DFT results

MACE-MPA-0 (machine-learned potential) gives In2GeSiO7 (Cm) a cell volume V of 284.9 Å³ and a number of atoms in the cell of 22.